Simulation summary

| formula | symmetry | system | functional | lowest optical-branch frequency at the BZ center (negative for an imaginary mode) [cm⁻¹] |
|---|---|---|---|---|
| YGaOSe₂ | #129 | on the lattice of YInOSe2 | GGA-PBEsol | -118.8 |